Calculated properties

compound & space group & system & theory & result & observed \\
\hline
rock-salt CaSe & Fm-3m & +2% biaxial strain in the (001) plane, other dimensions held & DFT-PBEsol & E$_{strain}$ 7.831 meV atom⁻¹; half-trace of the in-plane stress tensor (compression negative) 2.413 GPa & - \\
Hf1 S4 Si1 & I4$_1$/amd & - & TPSS & conduction-band effective mass 0.37 m_0 & - \\
strontium tin chloride SrSn$_2$Cl$_6$ & P2$_1$2$_1$2$_1$ & - & r²SCAN+rVV10 & cell volume per atom 26 Å³/atom & - \\
TlOF & Pbcm & - & DFT (r2SCAN) & ρ$_{calc}$ 9.49 g/cm3; crystal binding energy relative to isolated atoms 3.28 eV atom⁻¹; density of states at the Fermi energy 0.02 per eV per atom & TlOF (cubic, I213): density = 9.9 g/cm³ \\
Ca$_2$HgGa intermetallic & Fm$\bar{3}$m & - & DFT (r2SCAN) & lowest plasma frequency ω$_p$ along any direction 6.02 eV; largest plasma energy ħω_p along any direction 6.02 eV; square root of the Fermi-surface average of v_F² 8.36 10⁵ m/s; ρλ figure of merit 12.2 10⁻¹⁶ Ω m²; (ρλ)_min (best transport axis) 12.2 10⁻¹⁶ Ω m²; resistivity times electron mean free path along the axis where the product is largest 12.2 10⁻¹⁶ Ω m² & - \\
LaCm3O6 & C2/m & - & DFT (r2SCAN) & maximum local moment m$_{max}$ 6.33 μB; saturation magnetization 0.00 T; energy advantage of parallel spin alignment over the best alternative arrangement -22 meV per magnetic atom & - \\
Cl1 Cs2 N9 Rb2 & Pn$\bar{3}$ & - & DFT (r2SCAN) & ρ$_{calc}$ 3.17 g/cm3; formation energy with respect to competing phases 23 meV atom⁻¹; crystal binding energy relative to isolated atoms 3.83 eV atom⁻¹ & - \\
strontium uranate & R$\bar{3}$m & - & DD-r²SCANH with spin-orbit coupling & theoretical band-gap energy 3.7 eV & - \\